Simulation summary

crystal  symmetry  method  result
RhV2S4  C2/m, #12  r²SCAN  maximum local spin magnetic moment μ_spin within a sphere 1.56 μB
Li2CoGeO4  Pc, #7  r2SCAN+U  maximum local spin magnetic moment μ_spin within a sphere 2.50 μB; energy difference E_non-AM − EAM between the most stable non-altermagnetic and altermagnetic orders -2.8 meV per magnetic atom
Bi2FeTiO6  C2/c  r2SCAN+U  maximum local spin magnetic moment μ_spin within a sphere 3.45 μB
CsFeBP3O11  Pnma  r2SCAN+U  maximum local spin magnetic moment μ_spin within a sphere 4.09 μB; mean spin splitting ⟨ΔEs⟩ of the filled bands (topmost 1 eV) 0.010 eV; mean spin splitting ⟨ΔEs⟩ of the empty bands (lowest 1 eV) 0.00 eV; energy difference E_non-AM − EAM between the most stable non-altermagnetic and altermagnetic orders 2.6 meV per magnetic atom